DFT results

formula	symmetry	case	functional	remark	result
hexagonal Dy3AgGeS7	P6_3, hexagonal	nitrogen atom occupying a sulfur lattice site (N_S), Wyckoff 6c, x = 0.1, y = 0.58, z = 0.65	r2SCAN with HSE06 band edges	further charges may be stable; 4f levels left out	transition level ε(3+/-) measured from the VBM 0.40 eV; transition level ε(3+/-) measured down from the CBM 2.53 eV
triclinic PbCu2MnCl8	P-1, triclinic	-	DFT-r2SCAN	-	mean Mn spin magnetic moment including the spin polarization it induces 2.99 Bohr magnetons
AlGaN2(10-10) covered by Sc3RuC4	-	-	r2SCAN with HSE06 band edges	this method failed its lab check	Ec − EF at the interface 1.92 eV; EF − Ev at the interface 2.27 eV
tetragonal ordered CdSn0.5Si0.5As2	I-4, tetragonal	yttrium atom occupying a tin lattice site (Y_Sn)	the study of a defect (r2SCAN+rVV10, against HSE06's band edges)	-	E_form (mid-gap Fermi level, growth conditions favoring the defect) 1.98 eV; formation energy of the defect on its preferred site (Fermi level at midgap, most favourable chemical potentials) 1.98 eV
Sn2SeTe	-	sheet, +2.4% biaxial strain in its plane	GW (G₀W₀@r2SCAN)	-	computed Eg (direct) 1.287 eV
monoclinic Tl2(C2H2O4)(C2O4)	P2_1/c, monoclinic	-	r2SCAN+rVV10	without LO-TO splitting	ω_max(Γ) 2702 cm^-1
In2O3	-	Cl migration by the interstitial mechanism, bixbyite, charge -1	RPA+ on HSE06's orbitals	this method missed its lab check	ΔEm for three-dimensional migration 2.00 eV
orthorhombic HfNiSi	Pnma, orthorhombic	-	HSE06 + spin-orbit coupling	-	300 K thermoelectric power (TEP) without doping -30 uV/K; 600 K thermoelectric power (TEP) without doping -34 uV/K; 900 K thermoelectric power (TEP) without doping -36 uV/K